Within DFT-r2SCAN, ZrTi2Al (Amm2) is found to have a bulk modulus K of 102 GPa. Within DFT-r2SCAN, Zr3PdCu2Al3 (P-62m) is found to have a bulk modulus K of 137 GPa. Within r2SCAN+rVV10, MnVTe4 (P2/m) is found to have a bulk modulus K of 36 GPa. Within DFT-r2SCAN, CeCo2Si2 (I4/mmm) is found to have a bulk modulus K of 129 GPa. ScMgZn (P-62m) was studied in DFT-r2SCAN, where its bulk modulus K equals 65 GPa. Ba8Mn8O23 (Amm2) was studied in r2SCAN+U, where its bulk modulus K equals 99 GPa. Within DFT-r2SCAN, RhZnGa2 (Cmcm) is found to have a bulk modulus K of 117 GPa. Within DFT-PBEsol, ordered In0.5Al0.5Se (P-1) is found to have a bulk modulus K of 22 GPa. ordered MoSe0.5S1.5 (P3m1) was studied in r2SCAN+rVV10, where its bulk modulus K equals 56 GPa. Within r2SCAN+rVV10, Bi3SbSe6 (P21/m) is found to have a bulk modulus K of 31 GPa. Ag2BiScS4 (P2/m) was studied in DFT-r2SCAN, where its bulk modulus K equals 70 GPa. Within DFT-PBEsol, CaEu5Zn4Ga2 (I4/mmm) is found to have a bulk modulus K of 41 GPa. Hf2Ta2C3 (R3m) was studied in DFT-PBEsol, where its bulk modulus K equals 236 GPa. Within DFT-r2SCAN, Nb4Mo2Si3Ge (Amm2) is found to have a bulk modulus K of 211 GPa. Within DFT-r2SCAN, Ti3VC4 (Cmmm) is found to have a bulk modulus K of 278 GPa. Within PET-OMAD-S (machine-learned potential), BaPd2Si (P63/mmc) is found to have a bulk modulus K of 67 GPa. Within r2SCAN+rVV10, W5Mo (Cmmm) is found to have a bulk modulus K of 318 GPa. Cd4Zn4S7Se (P3m1) was studied in DFT-PBEsol, where its bulk modulus K equals 66 GPa. ZnMnS2 (I-42d) was studied in DFT-r2SCAN, where its bulk modulus K equals 69 GPa. Within r2SCAN+rVV10, KCuS (Pnma) is found to have a bulk modulus K of 20 GPa. Na2CrO4 (Cmcm) was studied in DFT-r2SCAN, where its bulk modulus K equals 45 GPa. Within DFT-r2SCAN, Ti2InSn (P4/mmm) is found to have a bulk modulus K of 92 GPa. Within DFT-r2SCAN, Ag4Zn2Sn (I4/mmm) is found to have a bulk modulus K of 87 GPa. Ag2CuSiSTe3 (Cm) was studied in PET-MAD-S 1.6 (machine-learned potential), where its bulk modulus K equals 52 GPa. Within DFT-r2SCAN, Sc3ZrGa12 (P4/mmm) is found to have a bulk modulus K of 88 GPa. ErCoB (Pnma) was studied in DFT-r2SCAN, where its bulk modulus K equals 108 GPa. Within DFT-HSE06, Pt5Ga (Cmmm) is found to have a bulk modulus K of 252 GPa. Y8ZnTe4S3 (R-3m) was studied in r2SCAN+rVV10, where its bulk modulus K equals 74 GPa. Sr2FeAlO5 (Ima2) was studied in r2SCAN+U, where its bulk modulus K equals 132 GPa. Ta4OsC3 (P63/mmc) was studied in DFT-r2SCAN, where its bulk modulus K equals 315 GPa. Within DFT-r2SCAN, Nd2WC2 (P42/mnm) is found to have a bulk modulus K of 139 GPa. Mg2Ga2Se5 (P-3m1) was studied in rev-vdW-DF2, where its bulk modulus K equals 39 GPa.